Calculated properties

formula; system; functional; complex binding energy (energy cost of separating the pair) for Mg_Hf^2- + Sr_Hf^2- ⇌ (Mg_Hf–Sr_Hf)^4- [eV]
ferroelectric orthorhombic HfO2; Sr_Hf-Mg_Hf; PBE0; -0.56